Simulation summary

Li3AgAl4O8 in R-3m / DFT-PBEsol / unit-cell volume (hexagonal axes): 487.3 Å³ / number of formula units Z: 3
CaPd2Cd in Fm-3m / optB88-vdW / unit-cell volume: 310.2 Å³ / number of atoms in the cell: 16 / volume per atom: 19.39 Å³